Calculated properties

Within PBE+U, B2NaO6V (space group Pmn2_1) is found to have a unit cell volume of 272.8 Å³ and a number of atoms in the cell of 20.
orthorhombic perovskite CaO3Zr was studied in DFT-PBEsol, where its conventional cell volume equals 254.4 Å³ and its number of atoms in the cell equals 20.
Within DFT-r2SCAN, Ag3Nb (space group Pm-3m) is found to have a unit cell volume (4 atoms) of 71.42 Å³ and a volume per atom of 17.86 Å³.
Within PBE+U, Co2K4O5Rb2 (space group P4_2/mnm) is found to have a cell volume V of 545.7 Å³, a number of atoms in the cell of 26 and a volume per atom of 20.99 Å³.
Within DFT-PBEsol, CoMg3Mn6O16 (space group P3m1) (remark: not the ground state) is found to have a unit cell volume (26 atoms) of 261.3 Å³ and a volume per atom of 10.05 Å³.
Within SCAN, NaSbSr (space group F-43m) is found to have a unit cell volume (Z = 4) of 442.0 Å³.
Within r2SCAN+SOC, Tl2CaGeS4 (space group I-42m) is found to have a conventional cell volume (Z = 2) of 410.7 Å³ and a volume per atom of 25.67 Å³.
Within DFT-r2SCAN, orthorhombic PdTi martensite is found to have a volume of the unit cell of 62.12 Å³ and a number of atoms in the cell of 4.
N3NaZr2 (space group Cm) was studied in DFT-r2SCAN, where its cell volume V equals 299.8 Å³ and its number of formula units Z equals 4.
Hf2NPd (space group P6_3/mmc) was studied in PET-MAD-S 1.6 (machine-learned potential), where its volume of the unit cell equals 121.2 Å³ and its number of formula units Z equals 2.
α-AlH4Na was studied in PET-OMAD-S (machine-learned potential), where its cell volume (Z = 4) equals 263.8 Å³.
Within DFT-r2SCAN, ordered Si0.5Ge1.5C3 (space group Cm) is found to have a volume of the unit cell of 212.3 Å³, a number of atoms in the cell of 20 and a volume per atom of 10.62 Å³.
Within BLYP, TeZn (space group R3m) is found to have a volume of the conventional unit cell (hexagonal axes, 24 atoms) of 758.1 Å³.
Within DFT-PBEsol, Th2CH2 (space group P-3m1) is found to have a cell volume V (5 atoms) of 77.10 Å³.
Within r2SCAN0, Ca2N (space group R-3m) is found to have a volume of the conventional unit cell (hexagonal axes, Z = 3) of 216.7 Å³.
Hf2N2S (space group P63/mmc) was studied in DFT-r2SCAN, where its cell volume (10 atoms) equals 142.0 Å³ and its volume per atom equals 14.20 Å³.
Cl6Li2Ti (space group C2/m) was studied in vdW-DF-cx, where its volume of the unit cell equals 386.3 Å³ and its number of formula units Z equals 2.
BiSiTe3 (space group P-31m) was studied in DFT (LDA), where its conventional cell volume (10 atoms) equals 319.4 Å³.
B2 AlCo was studied in DFT-r2SCAN, where its conventional cell volume equals 22.46 Å³ and its number of formula units Z equals 1.
Ag7Rh (space group Fm-3m) was studied in DFT-r2SCAN, where its unit cell volume (32 atoms) equals 536.0 Å³.
Within DFT-PBEsol, Cd4CuO5 (space group I4/m) is found to have a unit cell volume (Z = 2) of 246.5 Å³.
ClHTi4 (space group P2/m) was studied in PET-OMat-S (machine-learned potential), where its unit cell volume equals 85.97 Å³, its number of atoms in the cell equals 6 and its volume per atom equals 14.33 Å³.
Within r2SCAN+U, Mg4Mn2O8Ti (space group I4/mmm) is found to have a conventional cell volume (Z = 2) of 318.0 Å³.
Within DFT-r2SCAN, Co4Ga2Nb3 (space group P-3m1) is found to have a cell volume V (Z = 1) of 123.2 Å³.